hexagonal As₃BHf₅ (P6₃/mcm, hexagonal) | r²SCAN | magnetic moment: 0.00 μB/formula unit
rhombohedral Ag₂Pb₂SeTe₂ (R-3m, rhombohedral) | r2SCAN+rVV10 | magnetic moment: 0.00 μB/formula unit
La2O2Se (P-3m1) | vdW-DF-cx | magnetic moment: 0.00 μB/formula unit
cubic Al₂CuRh (Fm-3m, cubic) | r2SCAN+rVV10 | magnetic moment: 0.00 μB/formula unit
cubic Ni₄PSi₇ (P-43m, cubic) | r²SCAN | magnetic moment: 0.00 μB/formula unit
triclinic CoLi₂O₈W₂ (P-1, triclinic) | r2SCAN+U | magnetic moment: 0.00 μB/formula unit
trigonal CoCr₂CuTe₆ (P3m1, trigonal) | r2SCAN+rVV10 (remark: the magnetic order is undecided) | magnetic moment: 5.53 μB/formula unit
tetragonal Fe₃PdPt (P4mm, tetragonal) | PBE (remark: another spin order may be lower) | magnetic moment: 8.88 μB/formula unit
rhombohedral Cs₆F₁₂V (R-3, rhombohedral) | r²SCAN (remark: the magnetic order is undecided) | magnetic moment: 1.00 μB/formula unit
orthorhombic CoF₇Fe (Imma, orthorhombic) | r²SCAN | magnetic moment: 0.00 μB/formula unit
TiNb3S6 (P6322) | PBE | magnetic moment: 1.01 μB/formula unit
orthorhombic Ca₆N₂SeSi (Imm2, orthorhombic) | HSE06 | magnetic moment: 0.00 μB/formula unit